First-principles data

compound	space group	theory	remark	result
Au₄CaIn₂	I4/mmm, No. 139	N12	-	unit cell volume 287.6 Å³; number of atoms in the cell 14
Br₆Cs₂ErNa	Fm-3m, No. 225	r²SCAN+rVV10	-	unit cell volume 1390 Å³; number of formula units Z 4
K3AlF6	Fm-3m	HSE06	-	unit cell volume (Z = 4) 640.9 Å³
CaI₆Y₂	P312, No. 149	r²SCAN+rVV10	-	unit cell volume 347.0 Å³; number of atoms in the cell 9
Ba₂Cl₂O	Cmmm, No. 65	LDA	-	unit cell volume (10 atoms) 258.0 Å³
Cd4HgSeTe4	I-4m2	HSE06	-	unit cell volume 679.9 Å³; number of atoms in the cell 20
BiScSe₂Te	R3m, No. 160	PET-OMat-S+D3(BJ) (machine-learned potential)	-	unit cell volume (hexagonal axes, Z = 3) 403.4 Å³
In₄MgNi₂	R-3m, No. 166	r2SCAN	-	unit cell volume (hexagonal axes, Z = 3) 435.1 Å³
GeNiP	P2₁/c, No. 14	r2SCAN	-	unit cell volume 172.9 Å³; number of atoms in the cell 12
BeO₃Ti₂	P-62m, No. 189	r²SCAN+U	-	unit cell volume 59.16 Å³; number of formula units Z 1
C₁₀H₆Tl₂F₄N₄	C2/m, No. 12	r²SCAN+D3(BJ)	-	unit cell volume (52 atoms) 636.5 Å³
MnTa₂	P2₁/m, No. 11	MACE-MPA-0 (machine-learned potential)	-	unit cell volume (6 atoms) 95.37 Å³
AlNa₃P₂	Ibam, No. 72	r²SCAN+D3(BJ)-ATM	-	unit cell volume 521.7 Å³; number of formula units Z 4
In2Ga3N5	Cm	PBEsol	-	unit cell volume 257.9 Å³; number of formula units Z 2
Pt₅Rh₃	R-3m, No. 166	PBEsol	-	unit cell volume (hexagonal axes) 346.9 Å³; number of formula units Z 3
GeKTe₃	P-1, No. 2	LDA	-	unit cell volume (10 atoms) 333.2 Å³
C₃HfNbTa	Imm2, No. 44	PBEsol	-	unit cell volume 136.3 Å³; number of formula units Z 2
AlLa₂	Pnma, No. 62	r2SCAN	-	unit cell volume (12 atoms) 369.2 Å³
BeMgP₄Si₂	I-4, No. 82	PBEsol	-	unit cell volume 297.1 Å³; number of formula units Z 2; volume per atom 18.57 Å³
Ba₂Ge₃In₅	P-4m2, No. 115	r2SCAN	-	unit cell volume (Z = 1) 278.4 Å³
MnCoPt2Pd2Ni10	I4/mmm	r2SCAN	-	unit cell volume (32 atoms) 385.2 Å³
strontium aluminum niobate (Sr₂AlNbO₆)	P4/mmm, No. 123	SCAN+rVV10	-	unit cell volume (10 atoms) 119.3 Å³; volume per atom 11.93 Å³
MnRh	Pmma, No. 51	HSE06	not the ground state; doubtful	unit cell volume (Z = 2) 47.52 Å³
O₃S₅Zr₄	Pm, No. 6	SevenNet-l3i5 (machine-learned potential)	-	unit cell volume (Z = 1) 234.1 Å³; volume per atom 19.51 Å³
AsCu₃O₄	I-42m, No. 121	r2SCAN	-	unit cell volume 191.5 Å³; number of formula units Z 2
Ag₃Pt	I4/mmm, No. 139	HSE06	-	unit cell volume 135.0 Å³; number of atoms in the cell 8; volume per atom 16.87 Å³
B₄Os₅Y₂	Fmmm, No. 69	r2SCAN	-	unit cell volume 609.8 Å³; number of formula units Z 4
CsEuI2Br	P4/mbm	r²SCAN+rVV10	-	unit cell volume 462.1 Å³; number of atoms in the cell 10
14H-silicon carbide	-	MACE-MPA-0 (machine-learned potential)	-	unit cell volume (28 atoms) 295.8 Å³
Ti5Ir	C2/m	PBEsol	-	unit cell volume (12 atoms) 188.5 Å³; volume per atom 15.71 Å³
Ge₂Se₃Sn₂Te	Pm, No. 6	rVV10	-	unit cell volume (8 atoms) 228.3 Å³; volume per atom 28.53 Å³
O₂SnZn	P4mm, No. 99	optB88-vdW	-	unit cell volume (4 atoms) 69.59 Å³